First-principles data

crystal & space group & functional & V/N [A^3/atom] \\
\hline
Cu$_{2}$CoCl$_{4}$ & I$\bar{4}$2m & r2SCAN+U & 21.5 \\
Bi$_{23}$MoAs$_{8}$Se$_{24}$ & Cm & r2SCAN+rVV10 & 29.2 \\
CaPb2S3 & I4/mmm & SevenNet-l3i5 (machine-learned potential) & 26.0 \\
ScCoNi2B2 & Cccm & r2SCAN & 10.2 \\